First-principles data

CmH₂At (R3̄m) | r2SCAN+rVV10 | electron density of states mass: 5.4 m_e | effective density of conduction states at 300 K: 3.2e+20 per cm³ | distance to the next conduction band of its spin: 0.05 eV | hole mass: 0.91 m_e | hole density of states mass: 3.0 m_e | effective density of valence states at 300 K: 1.3e+20 per cm³
Ba₃Fe₂PtO₉ (P6₃mc) | r2SCAN+U | electron density of states mass: 4.8 m_e | effective density of conduction states at 300 K: 2.6e+20 per cm³ | distance to the next conduction band of its spin: 0.53 eV | hole mass: 6.8 m_e | hole density of states mass: 15 m_e | effective density of valence states at 300 K: 1.4e+21 per cm³
NiCo₃O₈ (R3̄m) | r2SCAN+U+rVV10 | electron density of states mass: 5.0 m_e | effective density of conduction states at 300 K: 2.8e+20 per cm³ | distance to the next conduction band of its spin: 0.06 eV | hole mass: 2.3 m_e | hole density of states mass: 6.5 m_e | effective density of valence states at 300 K: 4.2e+20 per cm³
Ba₃CuSb₂O₉ (C2/m) | r2SCAN meta-GGA | electron density of states mass: 0.33 m_e | effective density of conduction states at 300 K: 4.8e+18 per cm³ | distance to the next conduction band of its spin: 0.23 eV | hole mass: 2.0 m_e | hole density of states mass: 4.0 m_e | effective density of valence states at 300 K: 2e+20 per cm³
BaHg₂TcF₈ (P1̄) | r2SCAN meta-GGA | electron density of states mass: 20 m_e | effective density of conduction states at 300 K: 2.3e+21 per cm³ | distance to the next conduction band of its spin: 0.00 eV | hole density of states mass: 17 m_e | effective density of valence states at 300 K: 1.8e+21 per cm³ | distance to the next valence band of its spin: 0.17 eV
K₅AgI₄ (I4/mmm) | r2SCAN+rVV10 | electron density of states mass: 1.7 m_e | effective density of conduction states at 300 K: 5.8e+19 per cm³ | distance to the next conduction band: 0.97 eV | hole mass: 2.8 m_e | hole density of states mass: 2.7 m_e | effective density of valence states at 300 K: 1.1e+20 per cm³
C12H8Cl2N2 (P21/c) | r2SCAN+rVV10 | electron density of states mass: 9.2 m_e | effective density of conduction states at 300 K: 7e+20 per cm³ | distance to the next conduction band: 0.00 eV | hole density of states mass: 26 m_e | effective density of valence states at 300 K: 3.2e+21 per cm³ | distance to the next valence band: 0.00 eV
TbHo₂TmN₄ (P2/m) | r2SCAN meta-GGA | electron density of states mass: 0.55 m_e | effective density of conduction states at 300 K: 1e+19 per cm³ | distance to the next conduction band: 0.00 eV | hole mass: 0.49 m_e | hole density of states mass: 1.1 m_e | effective density of valence states at 300 K: 2.9e+19 per cm³
Ra2CrNpO6 (Fm-3m) | r2SCAN+U | electron density of states mass: 29 m_e | effective density of conduction states at 300 K: 4e+21 per cm³ | distance to the next conduction band of its spin: 0.04 eV | hole mass: 38 m_e | hole density of states mass: 20 m_e | effective density of valence states at 300 K: 2.2e+21 per cm³
Cs₂WBr₄Cl₂ (C2/m) | r2SCAN+U+rVV10 | electron density of states mass: 4.0 m_e | effective density of conduction states at 300 K: 2e+20 per cm³ | distance to the next conduction band of its spin: 1.02 eV | hole mass: 3.2 m_e | hole density of states mass: 3.0 m_e | effective density of valence states at 300 K: 1.3e+20 per cm³
YSeF (P6̄m2) | r2SCAN meta-GGA | electron density of states mass: 0.34 m_e | effective density of conduction states at 300 K: 4.9e+18 per cm³ | distance to the next conduction band: 2.48 eV | hole mass: 1.4 m_e | hole density of states mass: 2.3 m_e | effective density of valence states at 300 K: 8.6e+19 per cm³
HgP (R3̄m) | r2SCAN+rVV10 | electron density of states mass: 0.55 m_e | effective density of conduction states at 300 K: 1e+19 per cm³ | distance to the next conduction band: 0.26 eV | hole mass: 0.29 m_e | hole mass within layers: 0.29 m_e | hole density of states mass: 1.1 m_e
Tl₂Cu₂Hf₃Se₈ (C2/m) | r2SCAN+rVV10 | electron density of states mass: 1.0 m_e | effective density of conduction states at 300 K: 2.5e+19 per cm³ | distance to the next conduction band: 0.04 eV | hole mass: 0.52 m_e | hole density of states mass: 1.7 m_e | effective density of valence states at 300 K: 5.6e+19 per cm³
Cs₃PdCl₇ (P4/mbm) | r2SCAN+rVV10 | electron density of states mass: 12 m_e | effective density of conduction states at 300 K: 1e+21 per cm³ | distance to the next conduction band: 0.00 eV | hole mass: 4.0 m_e | hole density of states mass: 18 m_e | effective density of valence states at 300 K: 1.9e+21 per cm³
Mg₂CdIO₆ (R3) | r2SCAN meta-GGA | electron density of states mass: 1.0 m_e | effective density of conduction states at 300 K: 2.6e+19 per cm³ | distance to the next conduction band of its spin: 2.80 eV | hole mass: 8.5 m_e | hole density of states mass: 17 m_e | effective density of valence states at 300 K: 1.8e+21 per cm³
BaErAgSe₃ (Cmcm) | r2SCAN+rVV10 | electron density of states mass: 0.70 m_e | effective density of conduction states at 300 K: 1.5e+19 per cm³ | distance to the next conduction band: 0.35 eV | hole mass: 0.62 m_e | hole density of states mass: 0.68 m_e | effective density of valence states at 300 K: 1.4e+19 per cm³